First-principles data

ScGa2AlO6 in C2/c, at T = 600 K / r2SCAN / frequency below which heat is carried (50%): 77 cm-1 / frequency below which heat is carried (90%): 238 cm-1